Simulation summary

crystal  symmetry  system  functional  bulk modulus [GPa]  experiment
sphalerite (ZnS)  -  +4.5% shear strain between [001] and [110]  PBEsol  80  unstrained ZnS (sphalerite, F-43m): bulk modulus = 77.1 GPa (298 K, adiabatic)
GdIr3  Pm-3m, cubic  -  r2SCAN  222  -
Ti6VW3Si6  P312  -  PET-MAD-S 1.6 (machine-learned potential)  173  -
InP  -  at 2 GPa  LDA  80  InP (cubic, F-43m) at ambient pressure: bulk modulus = 71 GPa
scheelite-type SrMoO4  -  -  PBEsol  72  bulk modulus = 73 GPa
L12 ZrAl3  -  -  PBEsol  109  -
CaCu2Si2  I4/mmm, tetragonal  -  PBEsol  102  bulk modulus = 93 GPa
galena (PbS)  Fm-3m  at 1 GPa  LDA  70  PbS (galena, Fm-3m) at ambient pressure: bulk modulus = 59.3 GPa
gamma-CuBr  F-43m, cubic  at 2 GPa  PBEsol  65  CuBr (F-43m) at ambient pressure: bulk modulus = 38.7 GPa
NaBSe2  C2/m, monoclinic  -  r2SCAN  12  -
Cu2MoRu  P4/mmm  -  PBEsol  234  -
K2MnBr6  I4/m, tetragonal  -  r2SCAN+rVV10  19  -
LuSc3Au4Sn4  P-43m, cubic  -  PBE  88  -
BeZnS2  P-4m2, tetragonal  -0.5% uniaxial strain along [100]  PBEsol  89  -
ordered NaBr0.5Cl0.5  P4/mmm, tetragonal  -  PBE  21  -
AlB2-type NbB2  -  at 8 GPa  PET-OMAD-S (machine-learned potential)  261  -